[PET-OMat-S (machine-learned potential)] Mg4Ta2Ni3Pd3 [No. 123]: shear modulus (Hill average) = 43.81 GPa, Young's modulus (Hill average) = 116.1 GPa, elastic constant C11 = 154.6 GPa, elastic constant C12 = 69.61 GPa, elastic constant C13 = 102.3 GPa, elastic constant C33 = 138.9 GPa
[r2SCAN+rVV10] SnGeTe2 [No. 166]: percent change of axes for 1 percent of volume (a) = 0.34, percent change of axes for 1 percent of volume (c) = 0.32
[r2SCAN meta-GGA] Nb2VC3 [No. 12], (201) face: work function = 3.99 eV
[r2SCAN meta-GGA] Y2Ni4RhGe3 [P-4m2]: bulk modulus = 143 GPa
[r2SCAN+rVV10] Fr2LiGdAt6 [No. 225]: field gradient Vzz (Fr) = 0.00 ×10²¹ V/m², field gradient Vzz (Li) = 0.00 ×10²¹ V/m², field gradient Vzz (Gd) = 0.00 ×10²¹ V/m², field gradient Vzz (At) = 33.9 ×10²¹ V/m², field gradient's asymmetry (At) = 0.00
[r2SCAN+U] CuV4O11 [No. 8]: calculated band gap = 1.51 eV
[rev-vdW-DF2] SnMoS2Se2 [No. 164]: lattice constant a = 3.532 Å, lattice constant c = 11.96 Å, density = 5.612 g/cm³, mean distance to the nearest neighbour = 2.571 Å
[r2SCAN meta-GGA] Sc3PtGa2 [No. 123]: calculated band gap with spin-orbit coupling = 0.00 eV
[r2SCAN meta-GGA] SnGeSb4Te8 [No. 12] (remark: doubtful: it includes the strain energy of another functional's geometry): energy of formation = -0.13 eV/atom
[r2SCAN+rVV10] BiSb3Te6 [No. 11]: electron density of states mass = 0.70 m_e, effective density of conduction states at 300 K = 1.5e+19 per cm³, distance to the next conduction band = 0.10 eV, hole mass = 0.42 m_e, hole density of states mass = 0.85 m_e, effective density of valence states at 300 K = 2e+19 per cm³
[r2SCAN+rVV10] C30H36S4 [No. 2]: mean electron mass = 10.00 m_e
[r2SCAN+rVV10] C24H28Ni2 [P-1]: mean Bader basin volume (Ni) = 12.7 Å³, mean Bader basin volume (C) = 10.1 Å³, mean Bader basin volume (H) = 6.8 Å³
[r2SCAN meta-GGA] Na4(O2)F6 [No. 2]: electron mass (at 2° from a) = 1.4 m_e, electron mass (at 13° from c) = 26 m_e
[r2SCAN+rVV10] titanium nitride (001) deposited on calcium fluoride (110): spacing = 2.12 Å
[HSE06 hybrid DFT] ZnAl2S4 [No. 227], zinc-site lithium: transition level above valence band (+1/-1) = 0.50 eV, transition level below conduction band (+1/-1) = 2.93 eV
[r2SCAN meta-GGA] LaP2 [Cc]: mean electron mass = 0.64 m_e
[BEEF-vdW] W4IrPt3 [Fmm2], +1.6% uniaxial strain along [010]: density of states within about 0.2 eV of the Fermi level = 0.595 states/eV per atom
[r2SCAN meta-GGA] GdNiCuSi2 [No. 119], 155Gd Mössbauer spectrum: isomer shift against a source in SmPd3 (Gd) = 0.54 mm/s, quadrupole coupling (Gd) = 0.39 mm/s, field gradient Vzz (Gd) = 0.88 ×10²¹ V/m², field gradient's asymmetry (Gd) = 0.00
[HSE06 hybrid DFT] Cu3In2AlO6 [No. 12]: calculated least direct gap = 2.18 eV, calculated band gap with spin-orbit coupling = 2.11 eV
[r2SCAN meta-GGA] ErSi [Cmcm]: shear modulus = 72 GPa, Young's modulus = 175 GPa
[r2SCAN+rVV10] Cmc21 Si2N2O(100) on I41/amd BaCu2O2(100): shortest distance across = 1.95 Å
[r2SCAN+rVV10] RbBaPS4 [No. 62]: shear modulus = 11.5 GPa, Young's modulus = 29.7 GPa, Poisson ratio = 0.30, density = 3.29 g/cm³, hydrostatic bulk modulus = 23.8 GPa, universal anisotropy index = 1.6
[r2SCAN with HSE06 band edges] YSi3N5 [No. 19], nitrogen-site carbon, site 4a: 0.23 0.15 0.98: transition level above valence band (+1/0) = 0.72 eV, transition level below conduction band (+1/0) = 4.43 eV, transition level above valence band (0/-1) = 1.75 eV, transition level below conduction band (0/-1) = 3.39 eV
[HSE06 hybrid DFT] LiZn2GaO4 [No. 121], zinc-site copper, substituted fraction x = 1/8 (remark: doubtful: the cells may be in different spin or electronic states, so their differences needn't come from the stated change): calculated widest gap near the Fermi level = 2.666 eV, calculated gap between filled and empty levels = 2.666 eV, largest spin moment on one atom = 0.788 μB
[HSE06 hybrid DFT] Ca2NF [No. 227], vacancy on the nitrogen sublattice: transition level above valence band (+3/+2) = 0.10 eV, transition level below conduction band (+3/+2) = 2.89 eV
[SevenNet-0 (machine-learned potential)] Sr3PbTe4 [No. 123] (remark: without LO-TO splitting): top optical phonon = 103 cm-1
[mBEEF] Ga3BNAs3 [No. 8], (010) face, 9.1-Å-thick slab: surface ionization energy = 5.26 eV
[r2SCAN meta-GGA] CePt5Sb [P-1]: energy of formation = -0.77 eV/atom
[r2SCAN meta-GGA] YFeAl [No. 74]: mean Bader basin volume (Y) = 16.3 Å³, mean Bader basin volume (Fe) = 20.6 Å³, mean Bader basin volume (Al) = 19.2 Å³
[r2SCAN meta-GGA] Ca3Sc2ZrAs6 [No. 12]: reflectance (450 nm) = 26 %, reflectance (550 nm) = 38 %, reflectance (633 nm) = 38 %, reflectance (650 nm) = 38 %
[r2SCAN+rVV10] TaV2Ge6 [No. 21], vanadium-site hafnium, substituted fraction x = 1/8: density of states within about 0.4 eV of the Fermi level = 0.404 states/eV per atom
[r2SCAN meta-GGA] BaPb2AtF5 [No. 129]: mean Bader basin volume (Ba) = 23.2 Å³, mean Bader basin volume (Pb) = 23.1 Å³, mean Bader basin volume (At) = 48.7 Å³, mean Bader basin volume (F) = 13.9 Å³